Formula  Space group  Functional  Remark  Formation energy per atom [eV atom⁻¹]
cubic PbMg3S4  Pm-3m, no. 221  MACE-MPA-0 (machine-learned potential)  -  -1.0
cubic InY3  Pm-3m, no. 221  r2SCAN meta-GGA  -  -0.3
NaBC  P63/mmc  r²SCAN+rVV10  -  -0.1
cubic NeCaF2  Fm-3m, no. 225  r2SCAN meta-GGA  -  -3.0
orthorhombic In2Na4O  Cmmm, no. 65  r2SCAN meta-GGA  -  -0.6
hexagonal SnNiCs2Cl6  P-6m2, no. 187  r²SCAN+rVV10  -  -1.7
cubic ordered CsI0.25Cl0.75  Im-3m, no. 229  GGA-PBEsol  -  -1.9
tetragonal Zn2HgSSe2  I-4m2, no. 119  WC  doubtful: it includes the strain energy of another functional's geometry  -0.5
cubic PtGeP  P213, no. 198  GGA-PBE  -  -0.4
Lu2CrF8  Cmmm  r²SCAN+U  -  -3.8
monoclinic Rb2IO6N  Cm, no. 8  r2SCAN meta-GGA  -  -1.0
cubic ordered Na0.75Li0.25H  Pm-3m, no. 221  MS2  -  -0.3